First-principles data

- amorphous 88TiO2-12SrO (mol%): r²SCAN+rVV10 (remark: a learned potential made the glass) volumetric mass density 4.05 g cm⁻³
- Cd2TeF2 in P-3m1: r²SCAN+rVV10 crystal density 6.81 g cm⁻³, E_hull (compound itself excluded from the hull) 120 meV per atom, atomization energy per atom 2.97 eV atom⁻¹
- a-Hf0.61Al0.22Si0.17O0.985N0.604: r²SCAN+rVV10 (remark: a learned potential made the glass) mass per unit volume 7.597 g cm⁻³, Young modulus 163.316 GPa, cation coordination number (mean) 5.287, average bond length 2.021 Å, energy of formation from the elements -2.694 eV atom⁻¹
- Sc10Ti13N27 in C2/m: DFT-r2SCAN crystal density 4.39 g cm⁻³, E_hull (compound itself excluded from the hull) 49 meV per atom, atomization energy per atom 6.47 eV atom⁻¹, density of states at the Fermi energy 0.10 per eV per atom
- orthorhombic NbOF3 in P212121: DFT-r2SCAN crystal density 4.14 g cm⁻³, E_hull (compound itself excluded from the hull) -16 meV per atom, atomization energy per atom 5.64 eV atom⁻¹
- tetragonal IrPt6CuSi4 in P-42m: DFT-r2SCAN crystal density 14.11 g cm⁻³, atomization energy per atom 5.99 eV atom⁻¹, density of states at the Fermi energy 0.247 per eV per atom
- orthorhombic YAlC in Cmcm: DFT-r2SCAN crystal density 3.95 g cm⁻³, E_hull (compound itself excluded from the hull) 187 meV per atom, atomization energy per atom 5.44 eV atom⁻¹, density of states at the Fermi energy 0.19 per eV per atom
- chalcopyrite AgGaSe2 in I-42d: DFT-r2SCAN crystal density 5.604 g cm⁻³, mean NN distance 2.480 Å, a-axis length 6.009 Å, lattice parameter c 11.02 Å, avg. NN distance at the Se site (4 neighbors) 2.536 Å; vs observed: density 5.71 g/cm³ (single crystal), a = 5.985, c = 10.9 Å (chalcopyrite, 298 K)